First-principles data

LiBaOH in #129
functional: MACE-MPA-0 (machine-learned potential)
unit cell volume: 119.5 Å³
number of atoms in the cell: 8

TaWC in P3m1
functional: PET-MAD-S 1.6 (machine-learned potential)
volume of the unit cell (Z = 1): 39.28 Å³